crystal  symmetry  case  theory  remark  result
(0 1 0) CaMn2Bi2 surface  P21/m  4.0 Å film  PBEsol+DMFT  not the ground state  largest persistent d-electron local moment in the paramagnet 3.959 Bohr magnetons; instantaneous d-shell moment (maximum over sites) 4.038 Bohr magnetons
MnSnS2  Pnma  -  r²SCAN+rVV10  -  atomic volume 23 Å3/atom
Ag2PtBr5  Cmcm  -  r²SCAN+rVV10  -  D(EF) with spin-orbit interaction 0.06 per eV per atom
Mn4Pd5Zn  P4/mmm  -  r2SCAN meta-GGA  -  net spin moment 0.0 Bohr magnetons per atom
Ba3Ga(BO3)3  R-3  at 600 K  r2SCAN meta-GGA  -  lattice thermal conductivity along the a axis within a single 100 nm grain 1.3 W/m·K; b-axis κph within one 100 nm crystallite 1.3 W/m·K; intragrain lattice thermal conductivity along c for a grain size of 100 nm 1.7 W/m·K
Mn13Fe3O32  C2/m  -  r²SCAN+U  -  spin splitting between the valence band edges 0.17 eV; conduction band edge splitting ΔEc between spin channels 0.22 eV
iron tetraphosphide  -  (110)-oriented slab, about 9 Å thick, with Sb for the outermost P  r2SCAN meta-GGA  -  E_vac − E_CBM 3.9 eV
RbCrP2Se2S5  C2  -  r²SCAN+rVV10  -  conduction-band effective mass along b 1.4 m₀; effective electron mass at 23° to the ab-plane normal 24 m₀; electron effective mass at 11° from [10−1] 42 m₀
(1 0 0) NaMoSbO5 surface  P21/c  top layer O, then Na, from the bulk band edges  HSE06 hybrid DFT  -  VBM depth below vacuum 7.5 eV
(1 0 2) CuInSiTe4 surface  I-4  -  r²SCAN+rVV10  -  surface energy σ 0.5 J m-2
Nb3RuIr2  Cmmm  -  r2SCAN meta-GGA  -  number of electrons in occupied 4d states per Nb atom 4.1; niobium 4d band centre (filled states only, Fermi level at zero) -2.71 eV; number of electrons in occupied 4d states per Ru atom 7.3; ruthenium 4d band centre (filled states only, Fermi level at zero) -2.52 eV; number of electrons in occupied 5d states per Ir atom 7.9; iridium 5d band centre (filled states only, Fermi level at zero) -3.28 eV
Ag2AuSn2  P-1  -  r2SCAN meta-GGA  -  bandgap calculated with spin–orbit coupling (SOC) 0.00 eV
Cs2KBr3  P-3m1  -  evGW@r²SCAN  -  theoretical minimum direct energy gap 7.704 eV
SOCl2  P21/c  at 4 GPa  r²SCAN+D3(BJ)  doubtful  hole effective mass mh* harmonically averaged over directions 2.643 m₀
wollastonite-type calcium metagermanate  -  -  r²SCAN shifted to the HSE06 gap  -  long-wavelength refractive index 1.69; ion-clamped dielectric constant 2.86; refractive index at 589 nm 1.71; long-wavelength Δn 0.046; birefringence Δn at 589 nm 0.048; Abbe number 50
KBaP  F-43m  -1.2% biaxial strain in the (110) plane  DFT (PBEsol)  doubtful  hole effective mass mh* harmonically averaged over directions 1.183 m₀